DFT results

At the r²SCAN level, Ruddlesden-Popper Al₂La₂O₇Sr shows a compression modulus of 177 GPa. In experiments on it, the bulk modulus is 137 GPa.
At the r²SCAN level, RhCu2Zn4 (Cmmm) shows a compression modulus of 127 GPa.